Calculated properties

Formula; Symmetry; System; Functional; Remark; Result
Pd on Si(100); -; -; r2SCAN meta-GGA; -; interface energy per unit area -3.88 J m⁻²
VSi₂ on Si(111); -; -; r2SCAN meta-GGA; -; interface energy per unit area 1.92 J m⁻²
ordered SrGa₀.₅Al₃.₅; P4̄m2, No. 115; -; r2SCAN meta-GGA; -; "real part of the relative permittivity at 633 nm 5.5; imaginary part of the dielectric function at 633 nm 33"
ZnSiAsP; I2₁2₁2₁, No. 24; -; r2SCAN meta-GGA; -; "Δa/a0 in percent at a ΔV/V0 of 1% 0.34; percentage b-axis strain at 1% volumetric strain 0.34; Δc/c (%) per 1% ΔV/V 0.32"
Sc2AsTe; P63/mmc; -; r2SCAN meta-GGA; -; "dimensionless electron–phonon coupling (EPC) strength λ 0.21; percentage of the electron-phonon coupling constant λ from the three lowest branches 11 %; superconducting critical temperature Tc 0.00 K; superconducting critical temperature Tc (anisotropic calculation) 0.00 K; electronic specific heat coefficient γ including electron-phonon enhancement 6.1 mJ/(K² mol of formula units); N(EF) for both spins 0.53 per eV per atom"
barium gold phosphide (Ba₂Au₂P); C2/m, No. 12; -; r2SCAN+rVV10; -; "average QTAIM atomic volume of Ba 27.3 Å³; average QTAIM atomic volume of Au 31.7 Å³; average QTAIM atomic volume of P 27.4 Å³"
sodium molybdenum oxide (Na₄MoO₅); P1̄, No. 2; -; r2SCAN meta-GGA; -; hole effective mass at 2° from the a axis 22 m_e
In3Sn4Te8; C2/m; -; r2SCAN+rVV10; -; "avg. Bader charge (In) 0.72 e; avg. Bader charge (Sn) 0.70 e; avg. Bader charge (Te) -0.62 e"
cesium barium lead fluoride (Cs₂BaPbF₆); Fm3̄m, No. 225; -; r2SCAN meta-GGA; -; "Pb–F nearest-neighbor distance 2.42 Å; Ba–F nearest-neighbor distance 2.53 Å; Cs–F nearest-neighbor distance 3.50 Å"
intermetallic La₁₁Pd₄Ga₉; Cmmm, No. 65; -; r2SCAN meta-GGA; -; resistivity–mean free path product along the worst axis 80.4 ×10⁻¹⁶ Ω m²
SrTiV2O8; P-3m1; -; r2SCAN shifted to the HSE06 gap; -; "n(0) 2.06; ε∞ 4.26; refractive index at 589 nm 2.14; double refraction at long wavelengths 0.053; Δn at 589 nm 0.046; νd 18"
calcium tungsten oxide (CaWO₄); I4₁/a, No. 88; Cl on the O site; r2SCAN with HSE06 band edges; further charges may be stable; 300 K emission peak width (FWHM) for capture of a VBM hole by the 0 charge state 0.63 eV
intermetallic HfZrTi₂Mn₈; P3m1, No. 156; -; r2SCAN meta-GGA; -; heat of formation -0.15 eV/atom
CuAu₃Ga₃AlTe₈; P4̄, No. 81; -; perturbation theory (r2SCAN); -; AMSET input high-frequency relative permittivity 13.3
ScNi2Si; P63/mmc; -; r2SCAN meta-GGA; -; "lattice parameter a 3.908 Å; c 8.232 Å; theoretical density 5.808 g/cm3; mean nearest-neighbour distance 2.424 Å"
C18H22Br4Hg2S2; P-1; -; r2SCAN+rVV10; -; "ratio of bulk modulus to shear modulus 3.23; longitudinal wave speed cL 2.56 km/s; shear wave velocity 1.20 km/s; mean acoustic wave velocity 1.35 km/s; θD 175 K; κL,min 0.53 W/m·K"